Calculations on P63/mmc NiSb(10-11) on top of I-42m Ag2ZnSnS4(110) with r2SCAN+rVV10 with HSE06 band edges (remark: this method failed a lab check: a barrier's change between two metals on one substrate) yield a Schottky barrier to the conduction band of 0.588 eV and a Schottky barrier to the valence band of 0.737 eV.
With r2SCAN+rVV10 with HSE06 band edges, we obtain for Fm-3m Rh2P(110) on Pnma LaCrO3(100) (remark: this method failed a lab check: a barrier's change between two metals on one substrate) a Schottky barrier to the conduction band of 2.48 eV and a Schottky barrier to the valence band of 1.92 eV.
As measured, Al on InAs has a Schottky barrier for holes of 0.38 eV ((110) face, 80 K, p-type, atomically clean or etched surface). With r2SCAN with HSE06 band edges, we obtain for Al on InAs(001) (remark: this method failed a lab check: a barrier's change between two contacts on one III–V crystal; this method failed a lab check: a barrier's change between two nitrides or other such compounds on Si or Ge) a Schottky barrier to the conduction band of -0.474 eV and a Schottky barrier to the valence band of 0.723 eV.
With r2SCAN with hybrid band edges, we obtain for a-Nb0.8Si0.2O2.4 on 4H-SiC (remark: a learned potential made the glass; this method failed a lab check: barrier for electrons) an electron barrier height of -0.066 eV.
Calculations on W_Ti at the C49-TiSi2(131)/Si(111) interface (1.3×10¹⁴ per cm²) with r2SCAN (remark: an idealized interface; this method failed its lab check) yield a Φ_Bn of 0.65 eV and a φ_B,p of 0.13 eV.
With r2SCAN+rVV10 with HSE06 band edges, we obtain for the Ru(0001)/ZrO2(110) (polar orthorhombic hafnia structure) interface a Schottky barrier to the conduction band of 2.30 eV.
Calculations on Ti5Si3/Si(110) with r2SCAN with HSE06 band edges (remark: this method failed its lab check) yield a Schottky barrier to the conduction band of 0.32 eV and a Schottky barrier to the valence band of 0.80 eV.
With r2SCAN+rVV10 with HSE06 band edges, we obtain for Pnnm CuSe2(101) on F-43m AlSb(100) (remark: this method failed a lab check: a barrier's change between two metals on one substrate) a Schottky barrier to the conduction band of 1.25 eV and a Schottky barrier to the valence band of 0.307 eV.
With r2SCAN with HSE06 band edges, we obtain for Tm/GaN(0001) (remark: this method failed its lab check; 4f levels left out) a Schottky barrier to the conduction band of 0.16 eV and a Schottky barrier to the valence band of 2.99 eV.
With r2SCAN+rVV10 with HSE06 band edges, we obtain for Im-3m Mo(100) on Pnma Sr3GeO(010) (remark: this method failed a lab check: a barrier's change between two metals on one substrate) a Schottky barrier to the conduction band of 0.69 eV and a Schottky barrier to the valence band of -0.03 eV.
With r2SCAN+rVV10 with HSE06 band edges, we obtain for ML HfSe2 contacted by graphite (remark: this method failed a lab check: a barrier's change between two contacts, against spectra) a Schottky barrier to the conduction band of 0.217 eV and a Schottky barrier to the valence band of 0.919 eV.
With r2SCAN+rVV10 with HSE06 band edges, we obtain for Im-3m Nb(100) on top of R-3m MgCN2(01-12) (remark: this method failed a lab check: a barrier's change between two metals on one substrate) a Schottky barrier to the conduction band of 1.56 eV and a Schottky barrier to the valence band of 3.46 eV.
With r2SCAN with HSE06 band edges, we obtain for Cr/N-terminated diamond(110) (remark: this method failed its lab check) a Schottky barrier to the conduction band of 2.35 eV and a Schottky barrier to the valence band of 2.94 eV.
Calculations on PtSi/Si(100), with segregated Sb with r2SCAN with HSE06 band edges (remark: this method failed its lab check) yield a Schottky barrier to the conduction band of 0.62 eV and a Schottky barrier to the valence band of 0.50 eV.
Calculations on EuSi2/SiGe(100) with r2SCAN with HSE06 band edges yield a Schottky barrier to the conduction band of 0.80 eV and a Schottky barrier to the valence band of 0.23 eV.
Calculations on Pnma Co2Si(100) on top of P42/nmc ZrO2(001) with r2SCAN+rVV10 with HSE06 band edges (remark: this method failed a lab check: a barrier's change between two metals on one substrate) yield a Schottky barrier to the conduction band of 1.26 eV and a Schottky barrier to the valence band of 4.44 eV.